Computed values

We ran r2SCAN meta-GGA on tetragonal Ga<sub>2</sub>Co<sub>2</sub>SrB (P4/mmm, No. 123) and found that its largest magnetic moment from the spin density integrated over an atomic sphere is 0.72 μB and its min E(other magnetic orders) − min E(altermagnetic orders) is -80 meV per magnetic atom.